Simulation summary

PET-OMat-S (machine-learned potential) predicts that NaIn2I2Cl [C2/c] has a maximum phonon frequency at Γ (simulation cell) of 173.9 1/cm. SevenNet-l3i5 (machine-learned potential) predicts that LaPrCu2O6 [R32] (1 + 1 superlattice) has a maximum phonon frequency at Γ (simulation cell) of 512.9 1/cm. r²SCAN gives BeHg$_3$Te$_2$S$_2$ [#35] a maximum phonon frequency at Γ (simulation cell) of 545.8 1/cm. MACE-MPA-0 (machine-learned potential) gives Sb$_4$SiSe$_4$S$_4$ [#44] (remark: doubtful: it relaxed to a cell whose proportions differ from the given one's by over 8%) a maximum phonon frequency at Γ (simulation cell) of 384.5 1/cm and an enthalpy of mixing ΔH$_{mix}$ from the F$\bar{4}$3m end members Sb$_4$SiSe$_8$ and Sb$_4$SiS$_8$ of 3.951 meV/atom. MACE-MPA-0 (machine-learned potential) gives YScTa$_2$N$_4$O$_2$ [#8] a maximum phonon frequency at Γ (simulation cell) of 891.1 1/cm. MACE-MPA-0 (machine-learned potential) predicts that strontium copper silicide (SrCuSi$_2$) [#63] has a maximum phonon frequency at Γ (simulation cell) of 347.1 1/cm. PET-OMat-S (machine-learned potential) predicts that ordered Sn$_{0.25}$Si$_{0.25}$Ge$_{0.5}$ [#31] has a maximum phonon frequency at Γ (simulation cell) of 366.3 1/cm and an enthalpy of mixing ΔH$_{mix}$ from the Pmn21 end members SnGe$_3$ and SnSi$_3$ of 12.87 meV/atom.